Calculated properties

compound & space group & method & result \\
\hline
W₂CuO₆ & P4mm & DFT (r2SCAN) & unit-cell volume (72 atoms) 992.9 Å³ \\
SiI₄ & I4̄2m & rev-vdW-DF2 & unit-cell volume (10 atoms) 442.6 Å³ \\